{"formula": "Ge₂N₃P", "sg": "#4", "xc": "PBEsol", "volume of the conventional unit cell (Z = 2) [Å³]": 143.5, "volume per atom [Å³]": 11.96}